Calculated properties

Within PBEsol, Hf$_2$Si$_2$CGe$_3$ (space group Cmm2) is found to have a unit cell volume (16 atoms) of 291.6 Å³.
Within r2SCAN+rVV10, Heusler ScPd2Sn (space group Fm-3m) is found to have a conventional cell volume (Z = 4) of 276.2 Å³ and a volume per atom of 17.26 Å³.
Cu$_3$GeN (space group Pm$\bar{3}$m) was studied in PBEsol, where its volume of the conventional unit cell equals 60.93 Å³ and its number of formula units Z equals 1.
GeBi$_2$S$_2$Te$_2$ (space group R3m) was studied in rVV10, where its volume of the conventional unit cell (hexagonal axes, Z = 3) equals 622.1 Å³.
Within r2SCAN+U+rVV10, PbTi3(P2O7)4 (space group R3) is found to have a volume of the unit cell (hexagonal axes) of 1542 Å³, a number of atoms in the cell of 120 and a volume per atom of 12.85 Å³.
yttrium indium telluride (YInTe$_3$) (space group Ama2) was studied in r2SCAN+rVV10, where its volume of the conventional unit cell (Z = 4) equals 754.2 Å³.
indium cadmium aluminum oxide (InCdAlO$_4$) (space group R3m) was studied in MACE-MPA-0 (machine-learned potential), where its volume of the conventional unit cell (hexagonal axes) equals 266.4 Å³, its number of formula units Z equals 3 and its volume per atom equals 12.69 Å³.
Within r2SCAN, YRhIn5 (space group P4/mmm) is found to have a conventional cell volume of 159.6 Å³ and a number of formula units Z of 1.